Computed values

Compound  Space group  Theory  Result
KSn₂(AsO₄)₃  R3̄c  r2SCAN with spin–orbit coupling  valence-band spin splitting 0.00 meV; valence-band spin-splitting coefficient α 0.00 eV Å; conduction-electron spin splitting 0.00 meV; spin-splitting coefficient α for conduction electrons 0.00 eV Å
Na₂MgH₄  I4₁/acd  r2SCAN with spin–orbit coupling  valence-band spin splitting 0.00 meV; valence-band spin-splitting coefficient α 0.00 eV Å; conduction-electron spin splitting 0.00 meV; spin-splitting coefficient α for conduction electrons 0.00 eV Å
K₂Bi₂SeS₃  P1  r2SCAN with spin–orbit coupling  valence-band spin splitting 10 meV; valence-band spin-splitting coefficient α 0.22 eV Å; conduction-electron spin splitting 8 meV; spin-splitting coefficient α for conduction electrons 0.29 eV Å
Ta₂Ru₃Sn₂  R3m  r2SCAN with spin–orbit coupling  valence-band spin splitting 18 meV; valence-band spin-splitting coefficient α 0.35 eV Å; conduction-electron spin splitting 0.00 meV; spin-splitting coefficient α for conduction electrons 0.09 eV Å
tetradymite-type Bi₂TeSe₂  -  r2SCAN with spin–orbit coupling  valence-band spin splitting 0.00 meV; valence-band spin-splitting coefficient α 0.00 eV Å; conduction-electron spin splitting 0.00 meV; spin-splitting coefficient α for conduction electrons 0.00 eV Å
CsBaNbO₄  P2₁/m  r2SCAN with spin–orbit coupling  valence-band spin splitting 0.00 meV; valence-band spin-splitting coefficient α 0.00 eV Å; conduction-electron spin splitting 0.00 meV; spin-splitting coefficient α for conduction electrons 0.00 eV Å
RbY(SO₄)₂  P3̄  r2SCAN with spin–orbit coupling  valence-band spin splitting 0.00 meV; valence-band spin-splitting coefficient α 0.00 eV Å; conduction-electron spin splitting 0.00 meV; spin-splitting coefficient α for conduction electrons 0.00 eV Å
K₂MgGeTe₄  I4̄2m  r2SCAN with spin–orbit coupling  valence-band spin splitting 0.00 meV; conduction-electron spin splitting 0.00 meV; spin-splitting coefficient α for conduction electrons 0.07 eV Å
SrY₂Te₄  Pnma  r2SCAN with spin–orbit coupling  valence-band spin splitting 0.00 meV; valence-band spin-splitting coefficient α 0.00 eV Å; conduction-electron spin splitting 0.00 meV; spin-splitting coefficient α for conduction electrons 0.00 eV Å
C₆H₁₀Cl₂N₂O  P1̄  r2SCAN with spin–orbit coupling  valence-band spin splitting 0.00 meV; valence-band spin-splitting coefficient α 0.00 eV Å; conduction-electron spin splitting 0.00 meV; spin-splitting coefficient α for conduction electrons 0.00 eV Å
Li₂PbThSe₄  P2/m  r2SCAN with spin–orbit coupling  valence-band spin splitting 0.00 meV; valence-band spin-splitting coefficient α 0.00 eV Å; conduction-electron spin splitting 0.00 meV; spin-splitting coefficient α for conduction electrons 0.00 eV Å
Ca₃GeN₃  R3̄  r2SCAN with spin–orbit coupling  valence-band spin splitting 0.00 meV; valence-band spin-splitting coefficient α 0.00 eV Å; conduction-electron spin splitting 0.00 meV; spin-splitting coefficient α for conduction electrons 0.00 eV Å
Na₂HgGeBr₆  R3  r2SCAN with spin–orbit coupling  valence-band spin splitting 9 meV; valence-band spin-splitting coefficient α 0.05 eV Å; conduction-electron spin splitting 6 meV
Cs₂Si₂Se₅  C2/c  r2SCAN with spin–orbit coupling  valence-band spin splitting 0.00 meV; valence-band spin-splitting coefficient α 0.00 eV Å; conduction-electron spin splitting 0.00 meV; spin-splitting coefficient α for conduction electrons 0.00 eV Å
GaRhSe₃  P2₁/m  r2SCAN with spin–orbit coupling  valence-band spin splitting 0.00 meV; valence-band spin-splitting coefficient α 0.00 eV Å; conduction-electron spin splitting 0.00 meV; spin-splitting coefficient α for conduction electrons 0.00 eV Å
C6H24I2N4O2  P21/c  r2SCAN with spin–orbit coupling  valence-band spin splitting 0.00 meV; valence-band spin-splitting coefficient α 0.00 eV Å; conduction-electron spin splitting 0.00 meV; spin-splitting coefficient α for conduction electrons 0.00 eV Å
RbMoO₂F₃  Imma  r2SCAN with spin–orbit coupling  valence-band spin splitting 0.00 meV; valence-band spin-splitting coefficient α 0.00 eV Å; conduction-electron spin splitting 0.00 meV; spin-splitting coefficient α for conduction electrons 0.00 eV Å
K₂PtAs₂  Cmcm  r2SCAN with spin–orbit coupling  valence-band spin splitting 0.00 meV; valence-band spin-splitting coefficient α 0.00 eV Å; conduction-electron spin splitting 0.00 meV; spin-splitting coefficient α for conduction electrons 0.00 eV Å
Rb₂MoO₂F₄  Ama2  r2SCAN with spin–orbit coupling  valence-band spin splitting 0.00 meV; conduction-electron spin splitting 3 meV
BaCaZnO₃  Cmcm  r2SCAN with spin–orbit coupling  valence-band spin splitting 0.00 meV; valence-band spin-splitting coefficient α 0.00 eV Å; conduction-electron spin splitting 0.00 meV; spin-splitting coefficient α for conduction electrons 0.00 eV Å
CaSbO₂At  Cmcm  r2SCAN with spin–orbit coupling  valence-band spin splitting 0.00 meV; valence-band spin-splitting coefficient α 0.00 eV Å; conduction-electron spin splitting 0.00 meV; spin-splitting coefficient α for conduction electrons 0.00 eV Å
C₁₈H₂₂Cl₄N₁₀O₃Re₂  C2/m  r2SCAN with spin–orbit coupling  valence-band spin splitting 0.00 meV; valence-band spin-splitting coefficient α 0.00 eV Å; conduction-electron spin splitting 0.00 meV; spin-splitting coefficient α for conduction electrons 0.00 eV Å
Ba11P10  Immm  r2SCAN with spin–orbit coupling  valence-band spin splitting 0.00 meV; valence-band spin-splitting coefficient α 0.00 eV Å; conduction-electron spin splitting 0.00 meV; spin-splitting coefficient α for conduction electrons 0.00 eV Å
SrGeOSe2  P212121  r2SCAN with spin–orbit coupling  valence-band spin splitting 3 meV; valence-band spin-splitting coefficient α 0.08 eV Å; conduction-electron spin splitting 0.00 meV